Simulation summary

With HSE06, we obtain for HfMnRuRh in F-43m a cell volume V of 249.8 Å³, a number of formula units Z of 4 and a volume per atom of 15.61 Å³.
With HSE06, we obtain for LaNbO<sub>3</sub>(TeO<sub>3</sub>) in P-1 a cell volume V of 522.4 Å³, a number of atoms in the cell of 36 and a volume per atom of 14.51 Å³.
With MS2, we obtain for V3O4 in Fd-3m (remark: doubtful) a cell volume V of 611.5 Å³, a number of formula units Z of 8 and a volume per atom of 10.92 Å³.
Calculations on ditantalum silicide in Fm-3m with rev-vdW-DF2 yield a cell volume V of 219.3 Å³ and a number of formula units Z of 4.
With HSE06, we obtain for baddeleyite-type tantalum oxynitride a cell volume V (Z = 4) of 127.2 Å³ and a volume per atom of 10.60 Å³.
With HSEsol, we obtain for CaCd<sub>2</sub>P<sub>2</sub> in P-3m1 a cell volume V (Z = 1) of 108.8 Å³.
Calculations on CuZnO<sub>2</sub> in P3m1 with PBEsol yield a cell volume V of 45.93 Å³ and a number of formula units Z of 1.
Calculations on K<sub>2</sub>AgBiSb<sub>2</sub> in P-4m2 with PET-MAD-S 1.6 (machine-learned potential) (remark: doubtful: it relaxed to a cell whose proportions differ from the given one's by over 8%) yield a cell volume V (Z = 1) of 209.4 Å³ and a volume per atom of 34.90 Å³.
With HSE06, we obtain for Cr<sub>4</sub>Mo in R-3m a cell volume V (hexagonal axes) of 180.9 Å³ and a number of formula units Z of 3.
Calculations on Ta<sub>2</sub>V<sub>2</sub>WCr in P4mm with r²SCAN+rVV10 yield a cell volume V of 89.12 Å³, a number of atoms in the cell of 6 and a volume per atom of 14.85 Å³.
Calculations on Y<sub>2</sub>SiTe in P4/mmm with r2SCAN yield a cell volume V (4 atoms) of 109.0 Å³.
With TM, we obtain for CdAlF5 in Immm a cell volume V of 183.8 Å³, a number of atoms in the cell of 14 and a volume per atom of 13.13 Å³.
With r2SCAN, we obtain for KSn<sub>2</sub>Ge<sub>3</sub> in R-3m a cell volume V (hexagonal axes, Z = 24) of 4445 Å³.
With r2SCAN, we obtain for perovskite YGaO<sub>3</sub> in Pnma a cell volume V (Z = 4) of 220.5 Å³.
Calculations on Rb<sub>2</sub>MgIBr<sub>3</sub> in Immm with r2SCAN yield a cell volume V of 526.6 Å³ and a number of atoms in the cell of 14.
Calculations on Rh<sub>4</sub>Al<sub>3</sub>GaGe<sub>2</sub> in Cm with PBEsol yield a cell volume V of 306.8 Å³, a number of atoms in the cell of 20 and a volume per atom of 15.34 Å³.